First-principles data

At the r²SCAN level, the Pd2Sn crystal shows a relative formation volume of -12.17 %, a formation enthalpy of -167.37 kJ/mol, an energy relative to competing phases of -7.44 kJ/mol, an E-modulus of 68.700 GPa, a bulk modulus of 143.9 GPa and a polycrystalline shear modulus of 24.2 GPa.

According to PBEsol+DMFT, Ca2La2Ru [P4/mmm] has an electronic specific heat coefficient of 10.405 mJ/(mol K²).

According to r2SCAN+rVV10, tetragonal PuSbOSe2 [P4/nmm, #129] has an energy above the convex hull of 6 meV per atom, a crystal binding energy relative to isolated atoms of 4.63 eV atom⁻¹, an electronic density of states at the Fermi level N(E_F) of 0.60 per eV per atom, a bare electronic specific heat coefficient γ of 7.05 mJ/(mol K²), a D_calc of 8.03 g/cm3 and a formation enthalpy with spin-orbit coupling of -1.680 eV atom⁻¹.

At the PBEsol+DMFT level, NiPdZn2As2 [P-4m2] (+1.5% uniaxial strain along [100], other dimensions held) shows an electronic specific heat coefficient of 5.430 mJ/(mol K²).